Computed values

Task: estimate the vdW-DF-cx result for Sc3InB4 (#47).
Answer: density of states within about 0.2 eV of the Fermi energy 0.385 states/eV per atom

Q: What does BEEF-vdW give for Cu3Ag3Al2 (P-62m)?
A: The density of states within about 0.2 eV of the Fermi energy is 0.229 states/eV per atom.

Task: estimate the r2SCAN-L result for LaAl2Si2 (#164) ((0001) plane strained biaxially by +1%).
Answer: density of states within about 0.2 eV of the Fermi energy 0.382 states/eV per atom, E_strained − E_unstrained 1.231 meV/atom and average in-plane stress (tensile positive) 1.184 GPa

Q: What does HSE give for a (110)-oriented Ba2LuWO6 surface (#225) (thickness t = 5.9 Å)?
A: The density of states within about 0.2 eV of the Fermi energy is 0.249 states/eV per atom.

Task: estimate the DFT-LDA result for Hf2Zr3Rh (#166).
Answer: density of states within about 0.2 eV of the Fermi energy 1.161 states/eV per atom

Q: What does rMS-RPBEl give for Cu2Pt (Fd-3m)?
A: The density of states within about 0.2 eV of the Fermi energy is 0.339 states/eV per atom.

Task: estimate the rev-vdW-DF2 result for TiNb3 (#225).
Answer: density of states within about 0.2 eV of the Fermi energy 1.799 states/eV per atom and average Fermi velocity 4.052 10⁵ m/s

Q: What does GGA-PBEsol give for Ag3Cl5 (#12) (+1% [010] uniaxial strain)?
A: The density of states within about 0.2 eV of the Fermi energy is 0.287 states/eV per atom, the E_strained − E_unstrained is 0.062 meV/atom and the uniaxial tensile stress (negative in compression) is 0.219 GPa.

Task: estimate the DFT-LDA result for ScPd2Ga (#123).
Answer: density of states within about 0.2 eV of the Fermi energy 0.541 states/eV per atom and average Fermi velocity 4.934 10⁵ m/s

Q: What does HSE give for Al2AuZn3 (#166)?
A: The density of states within about 0.2 eV of the Fermi energy is 0.283 states/eV per atom.

Task: estimate the r²SCAN result for fluorite-type PtGa2 (Fm-3m) (+1% uniaxial strain along [001]).
Answer: density of states within about 0.2 eV of the Fermi energy 0.355 states/eV per atom, average Fermi velocity 11.27 10⁵ m/s, ħω_p (directional average) 8.499 eV, ab-plane unscreened plasma frequency 8.419 eV, c-axis unscreened plasma energy 8.656 eV and direction-averaged ρλ 8.101 10⁻¹⁶ Ω m²

Q: What does HSE give for LiCo2P2 (#139)?
A: The density of states within about 0.2 eV of the Fermi energy is 0.177 states/eV per atom, the Voigt–Reuss–Hill shear modulus is 95.30 GPa, the Young's modulus (Voigt–Reuss–Hill average) is 239.0 GPa, the elastic tensor component C11 is 304.1 GPa, the elastic tensor component C12 is 90.74 GPa and the elastic tensor component C13 is 85.65 GPa.